Computed values

At the r²SCAN shifted to the HSE06 gap level, rhombohedral Li4NpSe8Y3 (R-3m) shows a calculated absorption threshold measured from the band-gap energy of 0.06 eV, an E_onset (direct absorption, α = 10/μm) of 3.90 eV, a direct absorption coefficient at 589 nm of 2.7 per μm and a limiting efficiency of a 0.5-micrometre-thick solar cell based on the direct absorption spectrum of 24.2 %. At the r²SCAN+U shifted to the HSE06 gap level, triclinic Mo2O4Zn (P-1) shows a calculated absorption threshold measured from the band-gap energy of 0.06 eV, an E_onset (direct absorption, α = 10/μm) of 1.45 eV, a direct absorption coefficient at 589 nm of 28 per μm and a limiting efficiency of a 0.5-micrometre-thick solar cell based on the direct absorption spectrum of 30.6 %. According to r²SCAN+rVV10 shifted to the HSE06 gap, Ca3GaAs3 (P63/m) has a calculated absorption threshold measured from the band-gap energy of 0.46 eV, an E_onset (direct absorption, α = 10/μm) of 2.25 eV, a direct absorption coefficient at 589 nm of 0.00 per μm and a limiting efficiency of a 0.5-micrometre-thick solar cell based on the direct absorption spectrum of 13.6 %. According to r²SCAN+rVV10 shifted to the HSE06 gap, rhombohedral Cl2GePm2 (R-3m) (remark: 4f levels left out) has a calculated absorption threshold measured from the band-gap energy of 0.40 eV and an E_onset (direct absorption, α = 10/μm) of 0.85 eV. At the r²SCAN shifted to the HSE06 gap level, monoclinic CsH4Rh (C2/c) shows a calculated absorption threshold measured from the band-gap energy of 0.00 eV, an E_onset (direct absorption, α = 10/μm) of 2.46 eV, a direct absorption coefficient at 589 nm of 0.00 per μm and a limiting efficiency of a 0.5-micrometre-thick solar cell based on the direct absorption spectrum of 15.8 %. According to r²SCAN+rVV10 shifted to the HSE06 gap, hexagonal As4Ba3P2Sr3 (P-62m) has a calculated absorption threshold measured from the band-gap energy of 0.97 eV, an E_onset (direct absorption, α = 10/μm) of 2.13 eV, a direct absorption coefficient at 589 nm of 8.6 per μm and a limiting efficiency of a 0.5-micrometre-thick solar cell based on the direct absorption spectrum of 10.1 %. At the r²SCAN shifted to the HSE06 gap + SOC level, orthorhombic Ba5Bi4 (Cmce) shows a calculated absorption threshold measured from the band-gap energy of 0.29 eV, an E_onset (direct absorption, α = 10/μm) of 1.26 eV, a direct absorption coefficient at 589 nm of 31 per μm and a limiting efficiency of a 0.5-micrometre-thick solar cell based on the direct absorption spectrum of 4.0 %. According to r²SCAN shifted to the HSE06 gap, orthorhombic P4Rb2Zn5 (Cmcm) has a calculated absorption threshold measured from the band-gap energy of 0.74 eV, an E_onset (direct absorption, α = 10/μm) of 2.61 eV, a direct absorption coefficient at 589 nm of 0.036 per μm and a limiting efficiency of a 0.5-micrometre-thick solar cell based on the direct absorption spectrum of 11.1 %. At the r²SCAN shifted to the HSE06 gap level, monoclinic Ca2O6RuYb (P21/c) shows a calculated absorption threshold measured from the band-gap energy of 0.26 eV, an E_onset (direct absorption, α = 10/μm) of 3.48 eV, a direct absorption coefficient at 589 nm of 0.00 per μm and a limiting efficiency of a 0.5-micrometre-thick solar cell based on the direct absorption spectrum of 7.7 %. According to r²SCAN+U shifted to the HSE06 gap, triclinic AsBiFeO5 (P-1) has a calculated absorption threshold measured from the band-gap energy of 0.65 eV, an E_onset (direct absorption, α = 10/μm) of 4.65 eV, a direct absorption coefficient at 589 nm of 0.00 per μm and a limiting efficiency of a 0.5-micrometre-thick solar cell based on the direct absorption spectrum of 3.5 %. According to r²SCAN shifted to the HSE06 gap, rhombohedral ordered Cd0.2Zn0.8Se (R3m) has a calculated absorption threshold measured from the band-gap energy of 0.11 eV, an E_onset (direct absorption, α = 10/μm) of 3.40 eV, a direct absorption coefficient at 589 nm of 1.3 per μm and a limiting efficiency of a 0.5-micrometre-thick solar cell based on the direct absorption spectrum of 20.8 %. At the r²SCAN+rVV10 shifted to the HSE06 gap level, rhombohedral Pb2S6TbU (R3) (remark: 4f levels left out) shows a calculated absorption threshold measured from the band-gap energy of 0.29 eV, an E_onset (direct absorption, α = 10/μm) of 2.68 eV, a direct absorption coefficient at 589 nm of 0.00 per μm and a limiting efficiency of a 0.5-micrometre-thick solar cell based on the direct absorption spectrum of 11.5 %. At the r²SCAN shifted to the HSE06 gap level, orthorhombic KPdPuS3 (Cmcm) shows a calculated absorption threshold measured from the band-gap energy of 0.76 eV, an E_onset (direct absorption, α = 10/μm) of 1.55 eV, a direct absorption coefficient at 589 nm of 31 per μm and a limiting efficiency of a 0.5-micrometre-thick solar cell based on the direct absorption spectrum of 11.2 %. At the r²SCAN+rVV10 shifted to the HSE06 gap level, Tl2Se5 (C2/m) shows a calculated absorption threshold measured from the band-gap energy of 0.12 eV, an E_onset (direct absorption, α = 10/μm) of 1.41 eV, a direct absorption coefficient at 589 nm of 34 per μm and a limiting efficiency of a 0.5-micrometre-thick solar cell based on the direct absorption spectrum of 21.8 %. According to r²SCAN+U shifted to the HSE06 gap, NiV3(PO4)4 (Pm) has a calculated absorption threshold measured from the band-gap energy of 0.16 eV, an E_onset (direct absorption, α = 10/μm) of 1.73 eV and a limiting efficiency of a 0.5-micrometre-thick solar cell based on the direct absorption spectrum of 24.8 %. At the r²SCAN+rVV10 shifted to the HSE06 gap level, monoclinic InK3Np2S6 (C2/m) shows a calculated absorption threshold measured from the band-gap energy of 0.22 eV, an E_onset (direct absorption, α = 10/μm) of 1.32 eV and a limiting efficiency of a 0.5-micrometre-thick solar cell based on the direct absorption spectrum of 24.8 %. At the r²SCAN shifted to the HSE06 gap + SOC level, orthorhombic Br3Cl4Cs3Pb2 (Immm) shows a calculated absorption threshold measured from the band-gap energy of 0.00 eV, an E_onset (direct absorption, α = 10/μm) of 3.11 eV, a direct absorption coefficient at 589 nm of 2.8 per μm and a limiting efficiency of a 0.5-micrometre-thick solar cell based on the direct absorption spectrum of 25.0 %. According to r²SCAN+rVV10 shifted to the HSE06 gap, monoclinic ordered Ba3Sb1.5As0.5 (P21/c) has a calculated absorption threshold measured from the band-gap energy of 0.16 eV, an E_onset (direct absorption, α = 10/μm) of 1.95 eV, a direct absorption coefficient at 589 nm of 16 per μm and a limiting efficiency of a 0.5-micrometre-thick solar cell based on the direct absorption spectrum of 28.6 %. According to r²SCAN+rVV10 shifted to the HSE06 gap, monoclinic Cl5HPu (C2/c) has a calculated absorption threshold measured from the band-gap energy of 0.11 eV, an E_onset (direct absorption, α = 10/μm) of 3.28 eV, a direct absorption coefficient at 589 nm of 0.00 per μm and a limiting efficiency of a 0.5-micrometre-thick solar cell based on the direct absorption spectrum of 11.7 %. At the r²SCAN+rVV10 shifted to the HSE06 gap level, Cs3Sm2HoTe6 (C2/m) (remark: 4f levels left out) shows a calculated absorption threshold measured from the band-gap energy of 0.84 eV, an E_onset (direct absorption, α = 10/μm) of 2.80 eV, a direct absorption coefficient at 589 nm of 0.00 per μm and a limiting efficiency of a 0.5-micrometre-thick solar cell based on the direct absorption spectrum of 5.7 %. According to r²SCAN shifted to the HSE06 gap, rhombohedral AgCs2O12Pu3 (R-3m) has a calculated absorption threshold measured from the band-gap energy of 0.06 eV, an E_onset (direct absorption, α = 10/μm) of 2.71 eV, a direct absorption coefficient at 589 nm of 2.0 per μm and a limiting efficiency of a 0.5-micrometre-thick solar cell based on the direct absorption spectrum of 20.8 %. At the r²SCAN shifted to the HSE06 gap level, triclinic CrGd6S14Si2 (P1) shows a calculated absorption threshold measured from the band-gap energy of 0.05 eV, an E_onset (direct absorption, α = 10/μm) of 3.91 eV, a direct absorption coefficient at 589 nm of 9.0 per μm and a limiting efficiency of a 0.5-micrometre-thick solar cell based on the direct absorption spectrum of 23.1 %. At the r²SCAN+rVV10 shifted to the HSE06 gap level, monoclinic Ce2K3S6Ti (C2/m) shows a calculated absorption threshold measured from the band-gap energy of 0.01 eV, an E_onset (direct absorption, α = 10/μm) of 2.37 eV, a direct absorption coefficient at 589 nm of 0.00 per μm and a limiting efficiency of a 0.5-micrometre-thick solar cell based on the direct absorption spectrum of 12.3 %. According to r²SCAN+rVV10 shifted to the HSE06 gap, Gd2SiAt2 (P-3m1) has a calculated absorption threshold measured from the band-gap energy of 0.33 eV, an E_onset (direct absorption, α = 10/μm) of 0.79 eV, a direct absorption coefficient at 589 nm of 24 per μm and a limiting efficiency of a 0.5-micrometre-thick solar cell based on the direct absorption spectrum of 8.3 %. At the r²SCAN shifted to the HSE06 gap level, monoclinic CdNa2PuS4 (P2/m) shows a calculated absorption threshold measured from the band-gap energy of 0.16 eV, an E_onset (direct absorption, α = 10/μm) of 2.04 eV, a direct absorption coefficient at 589 nm of 12 per μm and a limiting efficiency of a 0.5-micrometre-thick solar cell based on the direct absorption spectrum of 25.5 %. According to r²SCAN+rVV10 shifted to the HSE06 gap, rhombohedral P2Se6Ti (R3) has a calculated absorption threshold measured from the band-gap energy of 0.06 eV, an E_onset (direct absorption, α = 10/μm) of 2.03 eV, a direct absorption coefficient at 589 nm of 11 per μm and a limiting efficiency of a 0.5-micrometre-thick solar cell based on the direct absorption spectrum of 22.1 %. At the r²SCAN+rVV10 shifted to the HSE06 gap level, monoclinic CsMoRbS4 (P21/m) shows a calculated absorption threshold measured from the band-gap energy of 0.05 eV, an E_onset (direct absorption, α = 10/μm) of 2.81 eV, a direct absorption coefficient at 589 nm of 0.00 per μm and a limiting efficiency of a 0.5-micrometre-thick solar cell based on the direct absorption spectrum of 10.2 %. According to r²SCAN+rVV10 shifted to the HSE06 gap, C16H14Cl3N3O (P-1) has a calculated absorption threshold measured from the band-gap energy of 0.02 eV, an E_onset (direct absorption, α = 10/μm) of 2.95 eV, a direct absorption coefficient at 589 nm of 0.00 per μm and a limiting efficiency of a 0.5-micrometre-thick solar cell based on the direct absorption spectrum of 4.7 %. At the r²SCAN+U shifted to the HSE06 gap level, rhombohedral F6TiV (R-3) shows a calculated absorption threshold measured from the band-gap energy of 0.01 eV and an E_onset (direct absorption, α = 10/μm) of 1.41 eV. According to r²SCAN+rVV10 shifted to the HSE06 gap, orthorhombic CsMnTe3Y (Cmcm) has a calculated absorption threshold measured from the band-gap energy of 0.22 eV, an E_onset (direct absorption, α = 10/μm) of 2.66 eV, a direct absorption coefficient at 589 nm of 0.00 per μm and a limiting efficiency of a 0.5-micrometre-thick solar cell based on the direct absorption spectrum of 12.2 %. According to r²SCAN shifted to the HSE06 gap, TaO2 (I41/a) has a calculated absorption threshold measured from the band-gap energy of 0.33 eV, an E_onset (direct absorption, α = 10/μm) of 1.59 eV, a direct absorption coefficient at 589 nm of 36 per μm and a limiting efficiency of a 0.5-micrometre-thick solar cell based on the direct absorption spectrum of 23.5 %. According to r²SCAN shifted to the HSE06 gap, orthorhombic CaO4Ru (Pbcn) has a calculated absorption threshold measured from the band-gap energy of 0.04 eV, an E_onset (direct absorption, α = 10/μm) of 2.24 eV, a direct absorption coefficient at 589 nm of 0.00 per μm and a limiting efficiency of a 0.5-micrometre-thick solar cell based on the direct absorption spectrum of 18.7 %.